Within r2SCAN, monoclinic HfZnN2 [P2/m] is found to have a net magnetic moment μ of 0.0 Bohr magnetons per atom.

Within an independent-particle absorption spectrum (r²SCAN+U, shifted to HSE06's gap), MnUF6 [Fm-3m] (gap: HSE06, wavelength: 589, thickness: 500) is found to have an Abbe no. of 45.5.

tetragonal Ta3HfTe [P4/nmm] was studied in r²SCAN+rVV10, where its average volume per atom equals 21 Å3/atom.

Within PBEsol, half-Heusler NiTiGe is found to have a lowest optical phonon frequency at Γ (imaginary shown as negative) of 245.9 cm^-1, a mean high-frequency relative permittivity of 21.68, a mean phonon thermal conductivity κph at a temperature of 300 K of 24.25 W m⁻¹ K⁻¹, an isotropic average of the lattice thermal conductivity tensor at 300 K in the absence of isotopic disorder of 27.18 W m⁻¹ K⁻¹, a directionally averaged long-wavelength refractive index of 4.657 and a linear birefringence (e-ray index minus o-ray index) of 0.000.

Within r2SCAN, orthorhombic CoSe2 [Pnnm] is found to have a ΔEf of -0.3 eV atom⁻¹. As measured, CoSe2 (phase not stated) has a formation enthalpy of -118.4 kJ/mol, or -0.409 eV/atom (298.15 K, direct synthesis calorimetry).

tetragonal SnPbCs2Te4 [I-42m] was studied in r²SCAN+rVV10, where its shear modulus G equals 7 GPa and its Young modulus equals 18 GPa.

Within r2SCAN, the (01-15) surface of NaSn2P2 [R-3m] is found to have a work function Φ of 4.5 eV.

Within r²SCAN+rVV10, rhombohedral AuRh3Ba2 [R-3m] is found to have a net magnetic moment μ of 0.0 Bohr magnetons per atom.

tetragonal Pd2HoSi2 [I4/mmm] was studied in r²SCAN, quasi-harmonic to first order, where its r2SCAN-calculated average linear thermal expansivity at T = 300 K equals 11.4 ppm/°C, its mean linear CTE (300–1000 K, r2SCAN) equals 12.0 ppm/°C, its r2SCAN Grüneisen parameter γ at 300 K equals 2.08 and its r2SCAN thermal pressure coefficient at 300 K equals 4.75 MPa/K.

Within DD-r²SCANH with spin-orbit coupling, monoclinic CaBr2O4 [C2/m] is found to have a calculated E_gap of 3.8 eV.

tetragonal AuRb [P42/mmc] was studied in r2SCAN, where its calculated E_gap equals 0.0 eV.

Within r2SCAN, the (001) face-centered cubic Pd surface (17.6 Å film) is found to have a work function Φ of 5.1 eV. Experiment gives Pd (Fm-3m) a work function of 5.1 eV.

orthorhombic RhMgSi [Pnma] was studied in r2SCAN, where its ΔEf equals -0.7 eV atom⁻¹.

Within r2SCAN, orthorhombic AuAgCs2O2 [Fmmm] is found to have a net magnetic moment μ of 0.0 Bohr magnetons per atom.

trigonal Zn5Au4K3 [P-3m1] was studied in r²SCAN+rVV10, where its current spin polarisation (positive for majority spin) equals 0.0 %, its vF (rms) equals 9.09 10⁵ m/s, its minimum plasma frequency over all directions equals 1.79 eV, its resistivity–MFP product equals 19.3 10⁻¹⁶ Ω m², its ρλ along the best axis equals 13.8 10⁻¹⁶ Ω m² and its product of bulk resistivity and mean free path along the least favourable axis equals 89.1 10⁻¹⁶ Ω m².

Within r²SCAN+rVV10, monoclinic LaCCl [C2/m] is found to have an average volume per atom of 23 Å3/atom.